Simulation summary

When amorphous Si66Al12P12Y10 oxide is calculated with r2SCAN+rVV10 (remark: a learned potential made the glass), the Cahill-Pohl minimum thermal conductivity at 300 K is 1.0 W/(m K), the Cahill-Pohl minimum thermal conductivity at high temperature is 1.2 W/(m K), the longitudinal speed of sound is 5.89 km/s and the transverse speed of sound is 3.42 km/s.

When amorphous Hf65Mg27Sr8 oxynitride with 6% N is calculated with r2SCAN+rVV10 (remark: a learned potential made the glass), the Cahill-Pohl minimum thermal conductivity at 300 K is 0.90 W/(m K), the Cahill-Pohl minimum thermal conductivity at high temperature is 1.0 W/(m K), the longitudinal speed of sound is 4.78 km/s and the transverse speed of sound is 2.52 km/s.

We ran r2SCAN+rVV10 on amorphous Zr77Zn13Nb5Te5 oxide (remark: a learned potential made the glass) and found that its Cahill-Pohl minimum thermal conductivity at 300 K is 1.0 W/(m K), its Cahill-Pohl minimum thermal conductivity at high temperature is 1.1 W/(m K), its longitudinal speed of sound is 5.55 km/s and its transverse speed of sound is 2.82 km/s.

When Hf22.9Zr6.2Nb3.6O67.3 glass is calculated with r2SCAN+rVV10 (remark: a learned potential made the glass), the Cahill-Pohl minimum thermal conductivity at 300 K is 0.92 W/(m K), the Cahill-Pohl minimum thermal conductivity at high temperature is 1.0 W/(m K), the longitudinal speed of sound is 4.89 km/s and the transverse speed of sound is 2.50 km/s.

We ran r2SCAN+rVV10 on Si25.2La13O45.8N16.1 glass (remark: a learned potential made the glass) and found that its Cahill-Pohl minimum thermal conductivity at 300 K is 0.98 W/(m K), its Cahill-Pohl minimum thermal conductivity at high temperature is 1.1 W/(m K), its longitudinal speed of sound is 5.53 km/s and its transverse speed of sound is 2.98 km/s.

We ran r2SCAN+rVV10 on amorphous Ge38Sb22Te40 (remark: a learned potential made the glass; its conductivities tend to be high) and found that its Cahill-Pohl minimum thermal conductivity at 300 K is 0.31 W/(m K), its Cahill-Pohl minimum thermal conductivity at high temperature is 0.31 W/(m K), its longitudinal speed of sound is 2.64 km/s and its transverse speed of sound is 1.47 km/s.

We ran r2SCAN+rVV10 on Si22.2K13.3Na8.9O55.6 glass (remark: a learned potential made the glass) and found that its Cahill-Pohl minimum thermal conductivity at 300 K is 0.81 W/(m K), its Cahill-Pohl minimum thermal conductivity at high temperature is 0.89 W/(m K), its longitudinal speed of sound is 4.68 km/s and its transverse speed of sound is 2.64 km/s.

When germanium-tellurium-selenium glass (18 at.% Ge, 12 at.% Te and 70 at.% Se) is calculated with r2SCAN+rVV10 (remark: a learned potential made the glass; its conductivities tend to be high), the Cahill-Pohl minimum thermal conductivity at 300 K is 0.24 W/(m K), the Cahill-Pohl minimum thermal conductivity at high temperature is 0.25 W/(m K), the longitudinal speed of sound is 2.10 km/s and the transverse speed of sound is 1.15 km/s.

When amorphous Ge36S50Te14 is calculated with r2SCAN+rVV10 (remark: a learned potential made the glass; its conductivities tend to be high), the Cahill-Pohl minimum thermal conductivity at 300 K is 0.33 W/(m K), the Cahill-Pohl minimum thermal conductivity at high temperature is 0.33 W/(m K), the longitudinal speed of sound is 2.64 km/s and the transverse speed of sound is 1.47 km/s.

We ran r2SCAN+rVV10 on Al25.8Si13.9O48.3N12.1 glass (remark: a learned potential made the glass) and found that its Cahill-Pohl minimum thermal conductivity at 300 K is 1.4 W/(m K), its Cahill-Pohl minimum thermal conductivity at high temperature is 1.9 W/(m K), its longitudinal speed of sound is 7.82 km/s and its transverse speed of sound is 4.44 km/s.

When Al19.3Ti9.6Zr4.8Bi3.3O62.9 glass is calculated with r2SCAN+rVV10 (remark: a learned potential made the glass), the Cahill-Pohl minimum thermal conductivity at 300 K is 1.2 W/(m K), the Cahill-Pohl minimum thermal conductivity at high temperature is 1.4 W/(m K), the longitudinal speed of sound is 6.11 km/s and the transverse speed of sound is 3.31 km/s.

When Si22.1Al6.9Ti5.5O65.5 glass is calculated with r2SCAN+rVV10 (remark: a learned potential made the glass), the Cahill-Pohl minimum thermal conductivity at 300 K is 1.1 W/(m K), the Cahill-Pohl minimum thermal conductivity at high temperature is 1.3 W/(m K), the longitudinal speed of sound is 6.08 km/s and the transverse speed of sound is 3.54 km/s.

When Hf19.1Nb9.4Y3.9O67.6 glass is calculated with r2SCAN+rVV10 (remark: a learned potential made the glass), the Cahill-Pohl minimum thermal conductivity at 300 K is 0.91 W/(m K), the Cahill-Pohl minimum thermal conductivity at high temperature is 1.0 W/(m K), the longitudinal speed of sound is 4.88 km/s and the transverse speed of sound is 2.55 km/s.